* NiPdCoFe in Pmmm, #47: DFT (PBEsol) unit cell volume (Z = 1) 47.11 Å³
* Al5NAs2Bi2 in R3m, #160: DFT (PBEsol) unit cell volume (hexagonal axes) 699.3 Å³, number of atoms in the cell 30, volume per atom 23.31 Å³
* B7O3N5 in R3m, #160: r2SCAN meta-GGA unit cell volume (hexagonal axes) 278.6 Å³, number of atoms in the cell 45
* Ru2PbSrO6 in I-42m, #121: DFT (PBEsol) unit cell volume 239.8 Å³, number of formula units Z 2, volume per atom 11.99 Å³
* FeS in P63/mmc: rev-vdW-DF2 unit cell volume 48.50 Å³, number of formula units Z 2
* ZrTiPb2O6 in Pmm2, #25: r2SCAN meta-GGA unit cell volume (10 atoms) 138.4 Å³
* In6AsP3Sb2 in P1, #1: DFT (PBEsol) unit cell volume (12 atoms) 343.9 Å³, volume per atom 28.66 Å³
* epsilon-iron monosilicide: r2SCAN+rVV10 unit cell volume (8 atoms) 87.12 Å³
* V5Mg3B12 in Pmm2, #25: r2SCAN meta-GGA unit cell volume 177.0 Å³, number of formula units Z 1
* AgLiZr in P4/nmm, #129: r2SCAN meta-GGA unit cell volume (6 atoms) 113.3 Å³
* H2SO4 (sulfuric acid) in C2/c, #15: r2SCAN meta-GGA unit cell volume (28 atoms) 311.4 Å³
* Si2CGe in P3m1, #156: DFT (PBE) unit cell volume 124.6 Å³, number of formula units Z 2
* PuRhAcO6 in P312, #149: r2SCAN+U unit cell volume (9 atoms) 136.3 Å³, volume per atom 15.14 Å³
* Au3YSi2 in P6/mmm, #191: AM05 unit cell volume (6 atoms) 109.3 Å³
* InBr (indium(I) bromide) in Cmcm, #63: HSE06 hybrid DFT unit cell volume (8 atoms) 270.4 Å³
* MoRb2PAs in Immm, #71: SevenNet-0 (machine-learned potential) unit cell volume (Z = 2) 270.4 Å³, volume per atom 27.04 Å³
* zinc aluminate spinel in Fd-3m, #227: r2SCAN meta-GGA unit cell volume (Z = 8) 527.0 Å³
* WScB4 in Immm, #71: r2SCAN meta-GGA unit cell volume (Z = 2) 108.7 Å³
* ZrTi2HfO8 in I-4, #82: PBEsol+U unit cell volume 254.2 Å³, number of atoms in the cell 24, volume per atom 10.59 Å³
* Sn4HgSe4 in I-42m, #121: r2SCAN meta-GGA unit cell volume 625.3 Å³, number of formula units Z 2, volume per atom 34.74 Å³
* SrWO4 (strontium tungstate) in P2/c, #13: DFT (PBEsol) unit cell volume (Z = 2) 165.0 Å³, volume per atom 13.75 Å³
* NbRh3 in Pm-3m: vdW-DF-cx unit cell volume 57.49 Å³, number of formula units Z 1
* CrCs4SiP4 in P2/m, #10: r2SCAN+rVV10 unit cell volume (Z = 2) 660.0 Å³
* HgCuAgSiTe4 in I-4, #82: DFT (PBEsol) unit cell volume (Z = 2) 461.7 Å³